{"formula": "Au5Sr", "sg": "#216", "xc": "mBEEF", "energy of formation [eV per atom]": -0.5}